formula  symmetry  case  method  remark  result
Ti3Pt2PdZn2Al  Amm2  Mn at the Ti position (site 1 of 2), doped with 11.1% manganese  PBEsol  -  density of states within about 0.4 eV of the Fermi energy 0.645 states/eV per atom; spin polarization ratio near the Fermi energy 4.67 %; total spin moment ms of the cell 1.615 μB; largest atomic spin magnetic moment 3.148 μB
ZrSn3S7Se  P3m1  neutral Sn vacancy (site 2 of 3), 36-atom host supercell  HSE06+D3(BJ)  doubtful  theoretical widest gap in the density of states around EF 0.548 eV
V4GaC3  P63/mmc  (10-10) surface, ending in Ga (out of V2GaC2) over 2 V (out of V4C2), 2 C (out of V2GaC2), V2Ga (out of V2GaC2), V2C2 (out of V4C2), V2C2 (out of V2GaC2) and V2GaC2  r2SCAN  -  WF 4.23 eV
CaY2Au2  P4/mbm  -  r2SCAN  -  volume per atom 25.8 Å³ per atom
KBaB6Se  C2221  -  r2SCAN  -  magnetic moment per atom 0.00 μB per atom
Ba2SrZn  P4mm  -  r2SCAN  -  average partial charge on barium by Bader partitioning 0.40 e; average partial charge on strontium by Bader partitioning 0.85 e; average partial charge on zinc by Bader partitioning -1.61 e
Zr4PtGa3  Pmm2  neutral Ga interstitial, 32-atom cell, from the pure elements  r2SCAN  -  formation enthalpy 1.30 eV
AgCuAl2Se4  I-4  -  PET-MAD-S 1.6+D3(BJ) (machine-learned potential)  -  bulk modulus B0 64 GPa